Within hybrid DFT (HSE06), ZrBa2GeO6 in P4/mmm, tetragonal is found to have a volume of the unit cell (10 atoms) of 133.8 Å³.

Ca2Cu3PdGe2P2 in C2 was studied in DFT-PBEsol, where its conventional cell volume (20 atoms) equals 325.7 Å³.

Within PET-OMat-S (machine-learned potential), Cu3Co in R-3m, rhombohedral is found to have a conventional cell volume (hexagonal axes) of 138.5 Å³, a number of formula units Z of 3 and a volume per atom of 11.55 Å³.

Within DFT-PBEsol, SnO in Fm-3m, cubic is found to have a unit-cell volume (8 atoms) of 127.6 Å³.

Within PBE+D3(BJ), Sb4SeTe5 in R-3m, rhombohedral is found to have a unit cell volume (hexagonal axes) of 916.4 Å³ and a number of atoms in the cell of 30.

InHgY3Cl12 in Cm, monoclinic was studied in r²SCAN+rVV10, where its cell volume V equals 2085 Å³ and its number of atoms in the cell equals 68.

Within DFT-PBE, BiInCa2Sr2 in Pmm2, orthorhombic is found to have a cell volume V (6 atoms) of 226.9 Å³ and a volume per atom of 37.81 Å³.

Within optPBE-vdW, CdBeGe2As4 in I-42m, tetragonal is found to have a volume of the unit cell (16 atoms) of 375.7 Å³.